Simulation summary

Q: What does HSE06 give for AlCuFeTi (space group F-43m, cubic) (remark: doubtful: it includes the strain energy of another functional's geometry)?
A: The enthalpy of formation is 0.00 eV per atom.

Task: estimate the r2SCAN result for EuTl₂P₄O₁₂ (space group I-4, tetragonal).
Answer: magnetization M 0.37 μB/atom

Q: What does r2SCAN give for InLa₃Ge₂ (space group Immm, orthorhombic)?
A: The NN La–Ge separation is 3.06 Å and the NN La–In separation is 3.26 Å.

Task: estimate the r2SCAN+rVV10 with HSE06 band edges result for a PbSe(100)/CuScS₂(11-20) stack.
Answer: valence band lineup (film measured from the substrate) 0.0745 eV and conduction band lineup (film measured from the substrate) -1.46 eV

Q: What does r2SCAN give for Sr2Al2O5 (space group Pbca)?
A: The calculated density is 4.18 g/cc, the energy relative to competing phases is 18 meV/atom and the cohesion energy is 6.02 eV per atom.

Q: What does r2SCAN give for Tm₂O₂S (space group P-3m1, trigonal) (at 300 K)?
A: The intragranular κ_lat along the a axis (grain size 100 nm) is 11 W/mK, the κL along b in a single 100 nm grain is 11 W/mK and the lattice thermal conductivity κL of an individual 100 nm crystallite along the c axis is 5.1 W/mK.

Q: What does r2SCAN give for AlSrSi (space group P-6m2, hexagonal)?
A: The modulus of elasticity in shear is 43 GPa and the E-modulus is 102 GPa.

Task: estimate the r2SCAN+rVV10 with HSE06 band edges result for a tellurium vacancy defect (VTe) in BeCd₃Te₄ (space group I-42m, tetragonal).
Answer: zero-phonon line energy E_ZPL for capture of a hole by the defect with charge +1 1.07 eV, average phonon energy for hole capture in charge state +1 9 meV and classical barrier ΔEb for non-radiative hole capture in the +1 charge state 0.00 eV

Q: What does MGGAC give for Pd₈Mo (space group I4/mmm, tetragonal)?
A: The D(E) averaged from about 0.2 eV below to about 0.2 eV above EF is 0.808 states/eV per atom.

Q: What does r2SCAN give for ScTlRb₂F₆ (space group R-3, rhombohedral)?
A: The enthalpy of formation is -3.32 eV per atom.

Task: estimate the r2SCAN with spin–orbit coupling result for AgTiO₅As (space group C2/c, monoclinic) (remark: The holes are so heavy that they may hop rather than move in bands, which the calculation assumes).
Answer: ni(900 K) 1.8e+16 cm^-3

Task: estimate the PBEsol result for Ga₃Al₂P₄Sb (space group R3m, rhombohedral).
Answer: wavenumber of the lowest-lying optical phonon at the Brillouin zone centre (negative if imaginary) 43.17 cm⁻¹